Calculations on LiLuSTe (P3m1, No. 156) with HSE06 yield a lowest optical phonon at the zone centre (negative if imaginary) of 87.55 cm⁻¹.